Mg3H4O [P3m1], temperature: 300 by r2SCAN+rVV10 => lattice thermal conductivity along the most conductive direction at room temperature (dispersion-corrected r2SCAN) 27.5 W m⁻¹ K⁻¹, Tr(κ_L)/3 of the isotopically pure material at room temperature (BTE, r2SCAN functional) 19.81 W m⁻¹ K⁻¹, relative weight of four-phonon processes in the scattering of heat-conducting phonons at room temperature (r2SCAN Boltzmann transport) 6.0 %, phonon MFP at 50% of cumulative κ_L at room temperature from the Boltzmann transport equation with r2SCAN 24.2 nm, BTE-calculated LTC along the a axis at room temperature using r2SCAN 27.52 W m⁻¹ K⁻¹, κ_L along b at room temperature (r2SCAN, phonon BTE) 27.52 W m⁻¹ K⁻¹